## NbRhGe in #216
MS0 results
unit cell volume (12 atoms): 207.5 Å³

## hexagonal Y₂O₃ in #164
r2SCAN results
unit cell volume (Z = 1): 67.66 Å³

## TiMo₈ in #12
PET-OMat-S (machine-learned potential) results
unit cell volume (18 atoms): 283.6 Å³
volume per atom: 15.75 Å³

## KNdTe₄ in #125
r2SCAN+rVV10 results
unit cell volume: 416.0 Å³
number of formula units Z: 2

## ScIn₂GaO₆ in #146
PBE results
unit cell volume (hexagonal axes, Z = 3): 361.8 Å³

## Y₂ScNb in #25
PET-MAD-S 1.6 (machine-learned potential) results
unit cell volume (Z = 1): 103.9 Å³

## Ta₂H in #141
PET-MAD-S 1.6 (machine-learned potential) results
unit cell volume (Z = 8): 304.3 Å³
volume per atom: 12.68 Å³

## Y3GaS6 in Cmc21
r2SCAN results
unit cell volume: 915.7 Å³
number of atoms in the cell: 40

## Ir₂CuO₆ in #136
SevenNet-l3i5 (machine-learned potential) results
unit cell volume (Z = 2): 194.6 Å³

## ordered Mg₁.₅Cd₁.₅SnO₄ in #25
PBE results
unit cell volume: 210.6 Å³
number of atoms in the cell: 16

## Cr₃Ti₄ in #139
r2SCAN results
unit cell volume (Z = 2): 202.1 Å³

## NaHg₃ in #221
r2SCAN results
unit cell volume (4 atoms): 99.12 Å³

## Mg2HgSe3 in Cc
HSE06 results
unit cell volume: 655.9 Å³
number of formula units Z: 4

## Zr₃PtPd₂Al₃ in #189
PET-OMat-S (machine-learned potential) results
remark: doubtful: it relaxed to a cell whose proportions differ from the given one's by over 8%
unit cell volume (9 atoms): 161.4 Å³

## In₂Si₂O₇ in #12
SevenNet-l3i5 (machine-learned potential) results
unit cell volume (22 atoms): 273.1 Å³

## ScNbSe4 in P2/c
r2SCAN results
unit cell volume: 291.1 Å³
number of formula units Z: 2
volume per atom: 24.26 Å³

## Al2SbAs in P3m1
r2SCAN+rVV10 results
unit cell volume (4 atoms): 103.7 Å³
volume per atom: 25.93 Å³

## Cr3Os in Pm-3n
PBEsol results
unit cell volume: 96.90 Å³
number of atoms in the cell: 8

## BaSrCdF₆ in #44
r2SCAN+SOC results
unit cell volume (18 atoms): 291.5 Å³

## In₃BN₂Sb₂ in #6
rVV10 results
unit cell volume (8 atoms): 175.7 Å³

## ZnTl₂ in #140
vdW-DF-cx results
unit cell volume: 289.9 Å³
number of atoms in the cell: 12
volume per atom: 24.16 Å³

## Ti3C2Ge in P63/mmc
PET-OMat-S (machine-learned potential) results
unit cell volume (12 atoms): 148.9 Å³

## SiC in C2/m
r2SCAN results
unit cell volume: 173.1 Å³
number of formula units Z: 8

## TiBe₈Sn₇As₁₂P₄ in #1
r2SCANh results
unit cell volume: 681.3 Å³
number of formula units Z: 1

## wurtzite CdSe in P63mc
PBEsol results
unit cell volume: 113.0 Å³
number of formula units Z: 2

## NH₄AgMg₂F₆ in #121
HSE06 results
unit cell volume (28 atoms): 257.9 Å³

## D022 Pd₃Ta
EAM (force field) results
unit cell volume: 125.9 Å³
number of atoms in the cell: 8
volume per atom: 15.73 Å³

## PbTe in P63/mmc
r2SCAN results
unit cell volume (Z = 2): 141.7 Å³

## Ca₄Cd₃In in #139
r2SCAN results
unit cell volume (Z = 2): 446.7 Å³
volume per atom: 27.92 Å³

## MgHfN₂ in #141
HSE06 results
unit cell volume (Z = 4): 178.4 Å³
volume per atom: 11.15 Å³

## PtSeS in Pc
r2SCAN+rVV10 results
unit cell volume: 125.6 Å³
number of formula units Z: 2

## Zn2OS in I-42d
r2SCAN results
unit cell volume (Z = 4): 243.4 Å³